Computed values

Formula	Space group	Theory	Result
Ho2GaSe	Cmcm	r²SCAN	bulk modulus B_0 82 GPa
Ba4TeSe3	Pmmm	HSE	calculated electronic band gap 2.5 eV
TiAuGa	F-43m	HSE	formation enthalpy -0.4 eV per atom
SrTc2Ge2	Imma	r²SCAN	ω_log (r2SCAN) 13.1 meV; London magnetic penetration depth of the defect-free crystal from r2SCAN 78 nm; r2SCAN superconducting coherence length in the clean limit 429 nm; relative spread of the superconducting gap Δ_k across the Fermi surface in r2SCAN 131 %; twice the first moment of the Eliashberg function α²F(ω) in r2SCAN 152 meV²; thermodynamic critical field H_c at 0 K 8 mT
Ce4Mg7Ge6	C2/m	r²SCAN	4p-projected electron count per Ge site in the occupied bands 3.8; occupied Ge 4p band center relative to the Fermi level -2.29 eV
ε-In2S3	-	HSE06 + SOC	intrinsic electrical conductivity divided by the relaxation time at 900 K 0.0021 ×10¹⁸ per Ω m s
PdB	P6_3/mmc	r²SCAN	crystal density 9.05 g/cm^3; formation energy ΔE_cp relative to the most competing phases 166 meV/atom; cohesive energy of the solid 5.19 eV per atom; density of states at the Fermi level 0.30 per eV per atom
LiGeSbSe3	P3m1	r²SCAN	E_hull 64 meV/atom; cohesive energy of the solid 3.11 eV per atom; crystal density 5.22 g/cm^3; ΔH_f (incl. SOC) -0.505 eV per atom